r2SCAN+rVV10 run on KCs3Te2 [P-4m2] finished: calculated VBM–CBM gap = 2.01 eV
DD-r2SCANH run on Sr2GeTe4 [P21/m] finished: calculated VBM–CBM gap = 1.21 eV
r2SCAN0 run on Dy4GaSbS9 [Aea2], on the r2SCAN structure (remark: 4f levels left out) finished: calculated VBM–CBM gap = 4.05 eV [lab value: band gap 2.58 eV (orthorhombic)]
hybrid DFT (HSE06) run on Ba3Yb2O5Cl2 [I4/mmm] finished: calculated VBM–CBM gap = 4.91 eV
hybrid DFT (HSE06) run on ScZn3InO6 [R3m], at 2 GPa finished: calculated VBM–CBM gap = 3.08 eV
DD-RSH-CAM run on CaSr2BaSe4 [P2/m], [100] axis strained uniaxially by -2% finished: calculated VBM–CBM gap = 3.52 eV
DFT (LDA) run on IrBaS2 [Cmcm] finished: calculated VBM–CBM gap = 0.00 eV
r2SCAN+U run on Mo2BiLu3O12 [P2] finished: calculated VBM–CBM gap = 1.88 eV